ScNi5 (P6/mmm) / r2SCAN with spin–orbit coupling / μ_orb of Sc (spins ∥ c) -0.003 μ_B / orbital moment per Sc atom (M ∥ a) -0.003 μ_B
CaTiGe2O7 (C2) / DFT (r2SCAN) / conduction-band density-of-states effective mass 7.9 m_e / effective density of states for electrons at T = 300 K 5.6e+20 per cm³ / energy offset of the second conduction band from the first 0.14 eV / effective mass (holes) 3.2 m_e / effective hole mass for density of states calculations 4.5 m_e / valence band effective density of states Nv at 300 K 2.4e+20 per cm³